crystal  symmetry  functional  remark  result
TiHfSrBaO6  F-43m  SevenNet-l3i5 (machine-learned potential)  -  unit-cell volume (40 atoms) 543.3 Å³; volume per atom 13.58 Å³
Ir7Mn  Fm-3m  r2SCAN  -  unit-cell volume (Z = 4) 451.5 Å³
D022 Pd3Nb  I4/mmm  PET-OMat-S (machine-learned potential)  -  unit-cell volume (Z = 2) 125.3 Å³
MoWI2Br4  C2/m  r2SCAN+U  -  unit-cell volume 573.4 Å³; number of formula units Z 2
RuCoPtSi6  Imm2  PET-MAD-S 1.6 (machine-learned potential)  doubtful: it relaxed to a cell whose proportions differ from the given one's by over 8%  unit-cell volume (18 atoms) 258.8 Å³
wurtzite GaN  P63mc  r2SCAN+rVV10  -  unit-cell volume 45.43 Å³; number of atoms in the cell 4
V4Cu3CaO12  Im-3  PET-OMat-S (machine-learned potential)  -  unit-cell volume (Z = 2) 403.8 Å³
NiMg2SO3  Amm2  r2SCAN  -  unit-cell volume (14 atoms) 154.7 Å³; volume per atom 11.05 Å³
Al3Ni4Hf  R-3m  r2SCAN  -  unit-cell volume (hexagonal axes, 24 atoms) 307.9 Å³
AlMg3  I4/mmm  EAM (force field)  -  unit-cell volume (Z = 2) 168.2 Å³; volume per atom 21.02 Å³
NiMo5Ta6  Immm  r2SCAN  -  unit-cell volume 391.2 Å³; number of atoms in the cell 24; volume per atom 16.30 Å³
PtPd4Ag2Au2  Immm  PBEsol  -  unit-cell volume 279.0 Å³; number of formula units Z 2